Calculated properties

At the r2SCAN level, Ga$_3$AlNAs$_3$ in Pm, monoclinic (ε$_{biax}$ = +1% in the (001) plane) shows a cell volume per atom of 19.5 Å3/atom.
According to r²SCAN+U, ScVF$_7$ in Cmcm, orthorhombic has a critical temperature for antiferromagnetic order of 1.9 K, a mean-field transition temperature T$_{MF}$ of 4.6 K, a Curie-Weiss temperature θ$_{CW}$ of -4.6 K, a total magnon bandwidth W$_{mag}$ of 2.4 meV and a maximum magnon velocity of 1.5 km/s.
According to MACE-MPA-0 (machine-learned potential), CsMoSO$_6$ in P312, trigonal has a polycrystalline shear modulus in the Voigt-Reuss-Hill approximation of 15.53 GPa, a modulus of elasticity (Hill average) of 41.66 GPa, an elastic tensor component C$_{11}$ of 128.2 GPa, an elastic tensor component C$_{12}$ of 81.10 GPa, an elastic tensor component C$_{13}$ of 20.06 GPa and an elastic tensor component C$_{33}$ of 29.94 GPa.
At the r2SCAN level, the Rh/CdTe (110) metal-semiconductor junction shows an interfacial energy of 0.92 J/m².
According to r²SCAN+rVV10, Bi$_2$Te$_2$S in R3m, rhombohedral (300 K) has a 50% thermal conductivity accumulation frequency at 100 nm grain size of 33 cm⁻¹ and a 90% thermal conductivity accumulation frequency at 100 nm grain size of 88 cm⁻¹.
According to rev-vdW-DF2, palladium dioxide in P6$_3$mc, hexagonal (remark: doubtful: two programs disagree under rev-vdW-DF2) has a κ$_L$ along the c axis at room temperature of 3.337 W/mK.
According to r2SCAN, CuAgAuZn$_2$ in Cmcm, orthorhombic has a partial DOS of Cu 3d states at E$_F$ per eV and Cu atom of 0.087, a partial DOS of Ag 4d states at E$_F$ per eV and Ag atom of 0.035, a partial DOS of Au 5d states at E$_F$ per eV and Au atom of 0.055 and a partial DOS of Zn 3d states at E$_F$ per eV and Zn atom of 0.005.
According to HSE06, yttrium francisite (YCu$_3$O$_2$(SeO$_3$)$_2$Cl) has a largest sphere-integrated Cu moment magnitude of 0.74 μB and a largest sphere-integrated O moment magnitude of 0.20 μB.